Simulation summary

Sc3PTe(010) surface (space group #11), 3.9 Å film; r²SCAN; mean distance to the nearest neighbour: 2.709 Å; distance between the film's outermost nuclei: 3.357 Å; shortest distance between two atoms: 2.529 Å
YAu4Zn3(10-10) surface (space group #166), 5.1 Å film; GGA-PBEsol; mean distance to the nearest neighbour: 2.609 Å; distance between the film's outermost nuclei: 3.243 Å; shortest distance between two atoms: 2.490 Å
Pd3Cu5 (space group #65), +2.4% uniaxial strain along [001], other dimensions held; r²SCAN; mean distance to the nearest neighbour: 2.572 Å; shortest distance from Pd to its first shell of neighbours: 2.552 Å; longest distance from Pd to its first shell of neighbours: 2.799 Å
Mg2ScSn3(100) surface (space group #65), 9.0 Å film; r²SCAN; mean distance to the nearest neighbour: 3.079 Å; distance between the film's outermost nuclei: 7.014 Å; shortest distance between two atoms: 2.924 Å